First-principles data

## iron orthovanadate (FeVO4) [P-1, No. 2], double counting: following, bands: pbesol, kelvin: 600, wavelength: 633
PBEsol+DMFT at 600 K with no U on the anions results
Eg (paramagnetic, DMFT optics): 1.4 eV
R(633 nm) from DMFT: 32 %
α_DMFT(λ = 633 nm): 18.7 per μm
threshold energy hν for an absorption coefficient of 5 per μm (insulator, DMFT): 1.5 eV
solar absorptance αs of a 200 nm thick film (DMFT): 60 %
experiment: FeVO4 (phase I, P-1): band gap = 2.1 eV